DFT results

[HSE] ordered MgSn₀.₅Ge₀.₅P₂ (space group I4̄), Hᵢ center: (+/−) charge transition level above the VBM = 1.51 eV, (+/−) charge transition level below the CBM = 0.77 eV
[r²SCAN] Ti₃NbC₄ (space group R3̄m), spin-orbit: if heavy: electrical resistivity due to phonon scattering at room temperature in the direction of highest conductivity (r²SCAN plus any spin-orbit coupling correction) = 18.55 μΩ-cm, resistivity along the most resistive direction divided by that along the least resistive (r²SCAN, any spin-orbit correction included) = 1.19, electrical resistivity due to phonon scattering at 77 K in the Ziman approximation, using r2SCAN with any correction for spin-orbit interaction = 1.29 μΩ-cm, r2SCAN phonon-limited temperature coefficient of resistivity α at room temperature with any correction for spin-orbit coupling = 0.492 % per K, Drude scattering time τ at room temperature = 10.1 fs, r2SCAN plasma frequency = 4.83 eV
[r²SCAN] VPdAu6 (space group C2/m): formation energy = -0.09 eV atom⁻¹
[r²SCAN] K₃Zn₂F₇ (space group I4/mmm): ratio of bulk to shear moduli (K/G) = 2.23, longitudinal sound velocity = 5.24 km s⁻¹, transverse sound velocity = 2.78 km s⁻¹, mean acoustic wave velocity = 3.10 km s⁻¹, T_D = 380 K, κ_ph,min = 1.0 W m-1 K-1
[r²SCAN] YbB₆ (space group Pm3̄m): CIELAB lightness L* = 55, redness (a*) = 1, CIELAB yellow-blue coordinate b* = -12, CIELAB chroma C* = 12
[r²SCAN] Ba2GdPaO6 (space group C2/m): saturation magnetisation μ_0M_s = 0.48 T
[PBE0] ZnO, In_Zn–Ag_Zn pair: association energy for (Ag_Zn–In_Zn)⁺ from Ag_Zn⁰ + In_Zn⁺ (energy cost of separating the pair) = 0.14 eV, association energy for (Ag_Zn–In_Zn)⁰ from Ag_Zn⁻ + In_Zn⁺ (energy cost of separating the pair) = 0.51 eV
[MACE-MPA-0 (machine-learned potential)] Mg4La2NdPd4 (space group Immm) (remark: without LO-TO splitting): highest optical phonon frequency at Γ = 242 cm^-1
[r²SCAN] Sr₂Ag₇In (space group P4̄m2): modulus of rigidity (G) = 11.6 GPa, tensile modulus = 32.5 GPa, lateral contraction ratio ν = 0.40, density = 7.33 g/cm3, bulk modulus B = 53.8 GPa, universal elastic anisotropy index = 1.2
[r²SCAN+rVV10] NdPt₂ (100)/Ni (100) interface: work per unit area to separate the interface into two free surfaces = 3.53 J/m2, minimum atom–atom distance between film and substrate = 2.48 Å, contact potential = -0.78 eV
[r²SCAN] RbLaGe(CN2)4 (space group I-4): number of 4s electrons per germanium atom in filled states = 0.7, normalized first moment of the occupied Ge 4s projected density of states about the VBM = -9.42 eV, number of 4p electrons per germanium atom in filled states = 1.3, normalized first moment of the occupied Ge 4p projected density of states about the VBM = -5.90 eV, number of 2p electrons per carbon atom in filled states = 2.0, normalized first moment of the occupied C 2p projected density of states about the VBM = -4.35 eV
[r²SCAN] TlLa2NbMo2O12 (space group P-1): modulus of rigidity (G) = 21 GPa, tensile modulus = 55 GPa
[r²SCAN] Hf4VZn3 (space group P4/mmm): log-log slope of magnetic moment versus volume = 0.97, bulk modulus B = 124 GPa
[r²SCAN+U] VP₄O₁₂ (space group P2₁): mean Bader effective charge Q_B of V = 2.34 e, mean Bader effective charge Q_B of P = 3.88 e, mean Bader effective charge Q_B of O = -1.49 e
[r²SCAN+rVV10 with HSE06 band edges] MgGeSb₂ (space group I4̄2d), Li_Mg center, growth conditions most conducive to defect formation: ΔE_f(q = 0) with the Fermi energy at the VBM = 0.99 eV, ΔE_f(q = -1) with the Fermi energy at the VBM = 1.01 eV
[DFT-LDA] cubic CaSiO3 perovskite (space group Pm-3m), Re substituting for Si, 1 in 8: total spin magnetic moment of the cell = 3 μB, max. atomic spin moment m_s = 1.840 μB